DFT results

According to r²SCAN, Mg2Sn3O8 [C2/m] has a volume of the unit cell of 323.2 Å³ and a number of atoms in the cell of 26. At the r²SCAN level, WMo3N6 [P63/mcm, No. 193] shows a volume of the unit cell of 214.2 Å³, a number of atoms in the cell of 20 and a volume per atom of 10.71 Å³. At the PBE+D4 level, zinc gallium sulfide [Ama2, No. 40] shows a volume of the unit cell (Z = 4) of 573.8 Å³. According to PET-OMat-S (machine-learned potential), Ti2Nb3Co5 [P4/mmm, No. 123] has a volume of the unit cell of 137.3 Å³ and a number of formula units Z of 1. According to MACE-MPA-0 (machine-learned potential), Rb3NbSe3Te [R3m, No. 160] has a volume of the unit cell (hexagonal axes) of 928.4 Å³, a number of formula units Z of 3 and a volume per atom of 38.68 Å³. At the PBEsol level, CoRu5Ni2Cu6 [Amm2] shows a volume of the unit cell of 334.7 Å³, a number of formula units Z of 2 and a volume per atom of 11.95 Å³. At the r2SCAN+D3(BJ) level, IrSnSe4 [P2/m, No. 10] shows a volume of the unit cell (Z = 1) of 133.0 Å³. At the PET-MAD-S 1.6+D3(BJ) (machine-learned potential) level, Al5P4As [R3m] shows a volume of the unit cell (hexagonal axes) of 620.6 Å³ and a number of formula units Z of 3. At the r2SCAN+U level, KLuCoO3 [Cmcm] shows a volume of the unit cell of 377.3 Å³ and a number of atoms in the cell of 24. According to PBEsol, TiTaCo3Al3 [Pmm2, No. 25] has a volume of the unit cell of 106.0 Å³, a number of formula units Z of 1 and a volume per atom of 13.25 Å³. According to PBEsol, FeSb2 [Pnnm] has a volume of the unit cell of 115.8 Å³ and a number of formula units Z of 2. According to r²SCAN, CrRu [Pm-3m, No. 221] has a volume of the unit cell (2 atoms) of 26.76 Å³. According to MACE-MPA-0 (machine-learned potential), La4Cu3Ge [Pmm2, No. 25] has a volume of the unit cell (8 atoms) of 203.4 Å³ and a volume per atom of 25.42 Å³. At the PBE level, CuCr2S3Cl [R-3m, No. 166] shows a volume of the unit cell (hexagonal axes, 42 atoms) of 754.3 Å³. According to r²SCAN, Nb4O5 [P42/nmc] has a volume of the unit cell of 213.5 Å³ and a number of formula units Z of 2. According to MACE-MPA-0 (machine-learned potential), ScCoC2 [Amm2, No. 38] has a volume of the unit cell (Z = 2) of 84.18 Å³.